[r2SCAN] terbium disulfide (#14): √⟨u_a²⟩ of Tb at 298 K = 0.083 Å, root mean square displacement (RMSD) of Tb along the crystallographic b axis at 298 K = 0.079 Å, u_rms,∥c(Tb, 298 K) = 0.081 Å, √⟨u_a²⟩ of S at 298 K = 0.082 Å, root mean square displacement (RMSD) of S along the crystallographic b axis at 298 K = 0.088 Å, u_rms,∥c(S, 298 K) = 0.084 Å
[r2SCAN] K₅ThF₉ (#36): √⟨u_a²⟩ of F at 298 K = 0.142 Å, root mean square displacement (RMSD) of F along the crystallographic b axis at 298 K = 0.140 Å, u_rms,∥c(F, 298 K) = 0.200 Å
[r2SCAN+U] CoGeF₆ (#148): u_rms,∥c(Co, 298 K) = 0.086 Å, root mean square atomic displacement (Co, ⊥ c, 298 K) = 0.085 Å, u_rms,∥c(Ge, 298 K) = 0.074 Å, root mean square atomic displacement (Ge, ⊥ c, 298 K) = 0.079 Å, u_rms,∥c(F, 298 K) = 0.110 Å, root mean square atomic displacement (F, ⊥ c, 298 K) = 0.108 Å
[r2SCAN] Tb2Pd2Pb (P4/mbm): u_rms,∥c(Tb, 298 K) = 0.086 Å, root mean square atomic displacement (Tb, ⊥ c, 298 K) = 0.102 Å, u_rms,∥c(Pd, 298 K) = 0.115 Å, root mean square atomic displacement (Pd, ⊥ c, 298 K) = 0.098 Å, u_rms,∥c(Pb, 298 K) = 0.117 Å, root mean square atomic displacement (Pb, ⊥ c, 298 K) = 0.093 Å
[r2SCAN] ScPtP (#62): √⟨u_a²⟩ of Sc at 298 K = 0.073 Å, root mean square displacement (RMSD) of Sc along the crystallographic b axis at 298 K = 0.075 Å, u_rms,∥c(Sc, 298 K) = 0.066 Å, √⟨u_a²⟩ of Pt at 298 K = 0.097 Å, root mean square displacement (RMSD) of Pt along the crystallographic b axis at 298 K = 0.084 Å, u_rms,∥c(Pt, 298 K) = 0.077 Å
[r2SCAN] La₂CuAlS₅ (#36): √⟨u_a²⟩ of La at 298 K = 0.072 Å, root mean square displacement (RMSD) of La along the crystallographic b axis at 298 K = 0.100 Å, u_rms,∥c(La, 298 K) = 0.086 Å, √⟨u_a²⟩ of Cu at 298 K = 0.097 Å, root mean square displacement (RMSD) of Cu along the crystallographic b axis at 298 K = 0.107 Å, u_rms,∥c(Cu, 298 K) = 0.175 Å
[r2SCAN+rVV10] TlHoS₂ (#166): u_rms,∥c(Tl, 298 K) = 0.156 Å, root mean square atomic displacement (Tl, ⊥ c, 298 K) = 0.143 Å, u_rms,∥c(Ho, 298 K) = 0.098 Å, root mean square atomic displacement (Ho, ⊥ c, 298 K) = 0.081 Å, u_rms,∥c(S, 298 K) = 0.095 Å, root mean square atomic displacement (S, ⊥ c, 298 K) = 0.092 Å
[r2SCAN] CaSc3(BO3)4 (R32): u_rms,∥c(O, 298 K) = 0.108 Å, root mean square atomic displacement (O, ⊥ c, 298 K) = 0.091 Å